Ti4SiP (P4/mcc)
functional: r²SCAN
Re(ε) at 633 nm: 1.1
ε″(633 nm): 22

Zr2Co3Pt (R-3m)
functional: r²SCAN
magnetisation μ0M: 0.46 T
degree of spin polarisation at the Fermi energy: -30 %

Ca6MoO8 (I4/mmm)
functional: r2SCAN+U
lattice vibrational free energy at 50 K: 58 meV/atom
lattice vibrational free energy at 100 K: 57 meV/atom
lattice vibrational free energy at 200 K: 50 meV/atom
lattice vibrational free energy at 298 K: 34 meV/atom
lattice vibrational free energy at 600 K: -53 meV/atom
lattice vibrational free energy at 1000 K: -225 meV/atom

tetragonal palladium oxide (P4_2/mmc)
functional: PBEsol+DMFT
maximum long-time d-shell magnetic moment in the paramagnetic phase: 0.054 μ_B
highest instantaneous on-site magnetic moment of the d electrons: 0.859 μ_B
mass enhancement m*/m: 1.191

RbYS2 (R-3m), holes
functional: HSE06 + SOC
(S²σ/τ)_max at room temperature: 8.9 ×10¹⁰ W/(m K² s)
(S²σ/τ)_max at T = 600 K: 21 ×10¹⁰ W/(m K² s)
(S²σ/τ)_max at T = 900 K: 40 ×10¹⁰ W/(m K² s)

MoN-terminated δ-MoN-structured MoN(11−20) with an Au(001) overlayer
functional: r2SCAN+rVV10
ideal work of separation (W_sep): 2.50 J/m²
work of adhesion (capped at twice the metal surface energy): 2.50 J/m²
interfacial distance: 2.25 Å

BaPd2Sn (C2/m)
functional: PET-MAD-S 1.6 (machine-learned potential)
atomic volume: 26 A^3/atom

Pu4SeS3 (Pm-3m)
functional: HSEsol
highest spin moment of any atom: 5.055 μ_B

Gd2Mo2O7 (I4_1/a), (100) facet, terminated by a half-occupied layer of O over a half-occupied layer of GdMo, a half-occupied layer of O and GdMoO3, from the bulk band edges
functional: r2SCAN+U
surface ionization potential (IP): 4.1 eV

CuSe2 (Pa-3)
functional: r²SCAN
crystal density: 6.38 g/cm³
energy relative to the most stable decomposition products: 9 meV/atom
atomization energy per atom: 3.11 eV atom⁻¹
total density of states (TDOS) at EF: 0.57 per eV per atom

NaCaHgBi (F-43m)
functional: HSE
calculated min. direct gap: 0.31 eV

La3Ni3Bi (P6_3/m)
functional: r²SCAN
La 5d projected DOS at the Fermi level (states/eV per La atom): 0.56
La 4f projected DOS at the Fermi level (states/eV per La atom): 0.053
Ni 3d projected DOS at the Fermi level (states/eV per Ni atom): 0.19
Bi 6s projected DOS at the Fermi level (states/eV per Bi atom): 0.016
Bi 6p projected DOS at the Fermi level (states/eV per Bi atom): 0.24

Ag6AsPS8 (Pm), fixed Ag6AsPSe8 cell
functional: MS0
calculated energy band gap: 0.9 eV

amorphous Ta2O5, Re on Ta's site, mean over sites
functional: HSE
remark: this method missed its lab check; a learned potential made the glass
vertical transition level (-2 → -1) relative to the valence band maximum: 2.94 eV
-2 → -1 charge transition level below the conduction band bottom, atoms fixed in the relaxed structure of charge state -2: 1.94 eV

GdY15O24 (C2)
functional: r2SCAN and HSE06
remark: signs depend on the cell's orientation
piezoelectric stress coefficient e14: 0.00 C/m2
piezoelectric stress coefficient e16: 0.01 C/m2
piezoelectric stress coefficient e21: 0.02 C/m2
piezoelectric stress coefficient e22: 0.02 C/m2
piezoelectric stress coefficient e23: 0.01 C/m2
piezoelectric stress coefficient e25: 0.00 C/m2

YAtCl2 (C2/m)
functional: r2SCAN shifted to the HSE06 gap + SOC
static refractive index n(0): 1.94
electronic part of the relative permittivity (εel): 3.78
optical constant n at 589 nm: 2.02
long-wavelength Δn: 0.150
optical birefringence at 589 nm: 0.191
V-number: 16